First-principles data

Crystal  Symmetry  Method  Remark  Result
FePt5As  P4/mmm  r2SCAN meta-GGA  -  volume of the unit cell 109.4 Å³; number of atoms in the cell 7
PtRuV2  Cmmm  r2SCAN meta-GGA  -  volume of the unit cell 220.8 Å³; number of atoms in the cell 16
GaGeO5Y  C2/c  r2SCAN meta-GGA  -  volume of the unit cell (Z = 4) 372.5 Å³; volume per atom 11.64 Å³
CGe  P63/mmc  GFN1-xTB (tight binding)  doubtful: it relaxed to a cell whose proportions differ from the given one's by over 8%  volume of the unit cell 76.79 Å³; number of formula units Z 2
rock salt SnTe  -  DFT (PBEsol)  -  volume of the unit cell (Z = 4) 247.4 Å³; volume per atom 30.92 Å³
BiNaS2  R-3m  revTPSS  -  volume of the unit cell (hexagonal axes) 286.9 Å³; number of atoms in the cell 12
AsGa4N3  P-43m  GFN1-xTB (tight binding)  -  volume of the unit cell (Z = 1) 121.7 Å³
AlAs4BGa2  Pm  PET-OMat-S (machine-learned potential)  -  volume of the unit cell (Z = 1) 167.8 Å³
C54 Si2Ti  Fddd  r2SCAN meta-GGA  -  volume of the unit cell (Z = 8) 335.2 Å³
AgNb2TaW4  C2/m  PET-OMat-S (machine-learned potential)  -  volume of the unit cell (Z = 2) 272.3 Å³; volume per atom 17.02 Å³
BiMg2N4Sb  Pmn21  SevenNet-l3i5+D3(BJ) (machine-learned potential)  doubtful: it relaxed to a cell whose proportions differ from the given one's by over 8%  volume of the unit cell 238.3 Å³; number of formula units Z 2; volume per atom 14.90 Å³
MoN2V  P-6m2  DFT (PBE)  -  volume of the unit cell (4 atoms) 37.75 Å³
SrGaSi  P-6m2  r2SCAN meta-GGA  -  volume of the unit cell 71.58 Å³; number of formula units Z 1; volume per atom 23.86 Å³
ordered Si0.5Ge0.5C  Ama2  HISS  -  volume of the unit cell 221.9 Å³; number of atoms in the cell 16
AgLiPd2Ti2  Amm2  BEEF-vdW  -  volume of the unit cell (12 atoms) 193.6 Å³
InPdSr  P-62m  AM05  -  volume of the unit cell 218.1 Å³; number of atoms in the cell 9